{"compound": "Ca3BiN(110) deposited on indium phosphide (110)", "method": "r2SCAN+rVV10", "shortest interatomic distance across the interface [Å]": 2.76}
{"compound": "P6/mmm YCu5(10-10) on P63mc AlN(11-20)", "method": "r2SCAN+rVV10", "shortest interatomic distance across the interface [Å]": 2.03, "interface dipole potential [eV]": -0.445}
{"compound": "Ca3BiN(110) deposited on SiC2N4(110)", "method": "r2SCAN+rVV10", "shortest interatomic distance across the interface [Å]": 2.49, "interface dipole potential [eV]": -2.81}
{"compound": "silica(100) [I-42d] deposited on titanium nickel tin (110)", "method": "r2SCAN+rVV10", "shortest interatomic distance across the interface [Å]": 1.85}